Computed values

| compound | space group | theory | result |
|---|---|---|---|
| ZrNCl | #156 | r²SCAN+D4 | cell volume 56.88 Å³; number of atoms in the cell 3; volume per atom 18.96 Å³ |
| HgZnS2 | #26 | DFT (PBEsol) | volume of the conventional unit cell 177.0 Å³; number of atoms in the cell 8 |
| Pt2NbZn | #123 | r2SCAN meta-GGA | cell volume V 60.64 Å³; number of formula units Z 1 |
| SnGe12Si3 | #156 | HSE06 hybrid DFT | unit cell volume 368.2 Å³; number of formula units Z 1 |